Q: What does DFT-PBEsol give for orthorhombic In₃IrScSn₂Y₂ (Amm2, no. 38)?
A: The unit-cell volume is 410.0 Å³ and the number of formula units Z is 2.